monoclinic MnFe₃Al₂ (space group C2/m); r2SCAN; volume of the unit cell 152.2 Å³; number of formula units Z 2
ZrTi2NbSi8 (space group Amm2); PET-OMAD-S (machine-learned potential); unit cell volume 351.8 Å³; number of formula units Z 2
HfZr2VN4 (space group Pmmm); BEEF-vdW (remark: doubtful); volume of the conventional unit cell (8 atoms) 91.07 Å³; volume per atom 11.38 Å³
monoclinic W₂MoSe₃STe₂ (space group Cm); PET-OMAD-S+D3(BJ) (machine-learned potential); unit-cell volume (Z = 2) 354.4 Å³; volume per atom 19.69 Å³